compound, symmetry, theory, result, expt.
rhombohedral CaPd₄Sc₃, No. 166, DFT (r2SCAN), energy above the convex hull 33 meV per atom; crystal binding energy relative to isolated atoms 4.65 eV atom⁻¹; DOS at the Fermi level 0.54 per eV per atom; unrenormalised electronic heat capacity coefficient 10.24 mJ/(mol K²); crystallographic density D_x 6.63 g/cc, -
hexagonal Al₃Cu₂Hf₃Ir, No. 189, DFT (r2SCAN), energy above the convex hull 0.0 meV per atom; crystal binding energy relative to isolated atoms 5.62 eV atom⁻¹; DOS at the Fermi level 0.59 per eV per atom; unrenormalised electronic heat capacity coefficient 12.51 mJ/(mol K²); crystallographic density D_x 10.5 g/cc; ΔE_f with SOC -0.643 eV atom⁻¹, -
tetragonal Ir₈Zn, No. 139, DFT (r2SCAN), energy above the convex hull 80 meV per atom; crystal binding energy relative to isolated atoms 6.47 eV atom⁻¹; DOS at the Fermi level 0.88 per eV per atom; unrenormalised electronic heat capacity coefficient 18.81 mJ/(mol K²); crystallographic density D_x 20.83 g/cc; ΔE_f with SOC 0.013 eV atom⁻¹, -
hexagonal Rh₃Sc, No. 194, DFT (r2SCAN), energy above the convex hull 28 meV per atom; crystal binding energy relative to isolated atoms 5.71 eV atom⁻¹; DOS at the Fermi level 0.61 per eV per atom; unrenormalised electronic heat capacity coefficient 5.72 mJ/(mol K²); crystallographic density D_x 9.87 g/cc, -
Mg4NiPt2, R-3m, DFT (r2SCAN), energy above the convex hull 55 meV per atom; crystal binding energy relative to isolated atoms 3.86 eV atom⁻¹; DOS at the Fermi level 0.37 per eV per atom; unrenormalised electronic heat capacity coefficient 6.02 mJ/(mol K²); crystallographic density D_x 7.67 g/cc; ΔE_f with SOC -0.565 eV atom⁻¹, -
tetragonal IrPt₂V, No. 123, DFT (r2SCAN), energy above the convex hull 60 meV per atom; crystal binding energy relative to isolated atoms 6.26 eV atom⁻¹; DOS at the Fermi level 0.93 per eV per atom; unrenormalised electronic heat capacity coefficient 8.80 mJ/(mol K²); crystallographic density D_x 18.23 g/cc; ΔE_f with SOC -0.465 eV atom⁻¹, -
BaFe2As2, I4/mmm, DFT (r2SCAN), energy above the convex hull 0.0 meV per atom; crystal binding energy relative to isolated atoms 4.11 eV atom⁻¹; DOS at the Fermi level 0.09 per eV per atom; unrenormalised electronic heat capacity coefficient 1.00 mJ/(mol K²); crystallographic density D_x 6.15 g/cc, Sommerfeld coefficient 5.1 mJ/(mol K²)
hexagonal CuLaSb, No. 187, DFT (r2SCAN), energy above the convex hull 124 meV per atom; crystal binding energy relative to isolated atoms 4.36 eV atom⁻¹; DOS at the Fermi level 0.73 per eV per atom; unrenormalised electronic heat capacity coefficient 5.13 mJ/(mol K²); crystallographic density D_x 7.21 g/cc; ΔE_f with SOC -0.899 eV atom⁻¹, -
Ba2CmIrO6, Fm-3m, DFT (r2SCAN), energy above the convex hull 0.0 meV per atom; crystal binding energy relative to isolated atoms 5.73 eV atom⁻¹; DOS at the Fermi level 0.32 per eV per atom; unrenormalised electronic heat capacity coefficient 0.91 ×10⁻⁴ k_B/K per atom; crystallographic density D_x 8.90 g/cc; net magnetic moment 5 μB per formula unit, -
Sc4BBr6, Pbam, r2SCAN+rVV10, energy above the convex hull 5 meV per atom; crystal binding energy relative to isolated atoms 4.57 eV atom⁻¹; DOS at the Fermi level 0.32 per eV per atom; unrenormalised electronic heat capacity coefficient 8.4 mJ/(mol K²); crystallographic density D_x 3.84 g/cc, -
hexagonal NbNiSn, No. 194, DFT (r2SCAN), energy above the convex hull 122 meV per atom; crystal binding energy relative to isolated atoms 4.95 eV atom⁻¹; DOS at the Fermi level 0.68 per eV per atom; unrenormalised electronic heat capacity coefficient 4.83 mJ/(mol K²); crystallographic density D_x 9.18 g/cc; ΔE_f with SOC -0.166 eV atom⁻¹, -
hexagonal La₂Si, No. 189, DFT (r2SCAN), energy above the convex hull 6 meV per atom; crystal binding energy relative to isolated atoms 4.77 eV atom⁻¹; DOS at the Fermi level 0.84 per eV per atom; unrenormalised electronic heat capacity coefficient 5.91 mJ/(mol K²); crystallographic density D_x 5.75 g/cc, -
tetragonal As₂MnZr, No. 129, DFT (r2SCAN), energy above the convex hull 126 meV per atom; crystal binding energy relative to isolated atoms 4.43 eV atom⁻¹; DOS at the Fermi level 0.41 per eV per atom; unrenormalised electronic heat capacity coefficient 3.84 mJ/(mol K²); crystallographic density D_x 7.05 g/cc, -
SrSnSb, P4/nmm, r2SCAN+rVV10, energy above the convex hull 68 meV per atom; crystal binding energy relative to isolated atoms 3.45 eV atom⁻¹; DOS at the Fermi level 0.32 per eV per atom; unrenormalised electronic heat capacity coefficient 2.28 mJ/(mol K²); crystallographic density D_x 5.32 g/cc; ΔE_f with SOC -0.721 eV atom⁻¹, -
tetragonal In₂NbPd₉, No. 123, DFT (r2SCAN), energy above the convex hull 0.0 meV per atom; crystal binding energy relative to isolated atoms 4.52 eV atom⁻¹; DOS at the Fermi level 0.25 per eV per atom; unrenormalised electronic heat capacity coefficient 7.1 mJ/(mol K²); crystallographic density D_x 11.26 g/cc, -
Y6Rh2AsTe3, C2/m, r2SCAN+rVV10, energy above the convex hull 89 meV per atom; crystal binding energy relative to isolated atoms 5.35 eV atom⁻¹; DOS at the Fermi level 0.56 per eV per atom; unrenormalised electronic heat capacity coefficient 15.8 mJ/(mol K²); crystallographic density D_x 6.26 g/cc; ΔE_f with SOC -1.326 eV atom⁻¹, -
La5Cu2Sn, I4/mcm, DFT (r2SCAN), energy above the convex hull 22 meV per atom; crystal binding energy relative to isolated atoms 4.18 eV atom⁻¹; DOS at the Fermi level 0.95 per eV per atom; unrenormalised electronic heat capacity coefficient 17.92 mJ/(mol K²); crystallographic density D_x 6.60 g/cc; ΔE_f with SOC -0.342 eV atom⁻¹, -
tetragonal N₄YZr₄, No. 87, DFT (r2SCAN), energy above the convex hull 37 meV per atom; crystal binding energy relative to isolated atoms 6.85 eV atom⁻¹; DOS at the Fermi level 0.33 per eV per atom; unrenormalised electronic heat capacity coefficient 7.02 mJ/(mol K²); crystallographic density D_x 6.71 g/cc, -
tetragonal MgPbTl₂, No. 129, DFT (r2SCAN), energy above the convex hull 28 meV per atom; crystal binding energy relative to isolated atoms 2.22 eV atom⁻¹; DOS at the Fermi level 0.27 per eV per atom; unrenormalised electronic heat capacity coefficient 2.52 mJ/(mol K²); crystallographic density D_x 9.43 g/cc; ΔE_f with SOC -0.045 eV atom⁻¹, -
orthorhombic Cu₈Hf₃, No. 62, DFT (r2SCAN), energy above the convex hull 1 meV per atom; crystal binding energy relative to isolated atoms 4.74 eV atom⁻¹; DOS at the Fermi level 0.57 per eV per atom; unrenormalised electronic heat capacity coefficient 14.6 mJ/(mol K²); crystallographic density D_x 11.22 g/cc; ΔE_f with SOC -0.174 eV atom⁻¹, -
tetragonal Br₂F₈Na, No. 97, DFT (r2SCAN), energy above the convex hull 76 meV per atom; crystal binding energy relative to isolated atoms 2.26 eV atom⁻¹; DOS at the Fermi level 0.98 per eV per atom; unrenormalised electronic heat capacity coefficient 25.4 mJ/(mol K²); crystallographic density D_x 3.19 g/cc, -
orthorhombic GaMg₂Pd₂Sc, No. 26, DFT (r2SCAN), energy above the convex hull 55 meV per atom; crystal binding energy relative to isolated atoms 3.74 eV atom⁻¹; DOS at the Fermi level 0.45 per eV per atom; unrenormalised electronic heat capacity coefficient 6.36 mJ/(mol K²); crystallographic density D_x 5.80 g/cc, -
monoclinic Ag₃Ca₆Cu, No. 11, DFT (r2SCAN), energy above the convex hull 80 meV per atom; crystal binding energy relative to isolated atoms 2.65 eV atom⁻¹; DOS at the Fermi level 0.66 per eV per atom; unrenormalised electronic heat capacity coefficient 15.5 mJ/(mol K²); crystallographic density D_x 3.49 g/cc, -
BaPd2Si, Cmcm, DFT (r2SCAN), energy above the convex hull 23 meV per atom; crystal binding energy relative to isolated atoms 4.46 eV atom⁻¹; DOS at the Fermi level 0.39 per eV per atom; unrenormalised electronic heat capacity coefficient 3.72 mJ/(mol K²); crystallographic density D_x 6.95 g/cc, -